{"compound": "SrPtAs", "space_group": "P63/mmc", "method": "r2SCAN+rVV10, harmonic, at constant volume", "harmonic heat capacity CV at 298 K (r2SCAN) [J/(mol K)]": 72.3}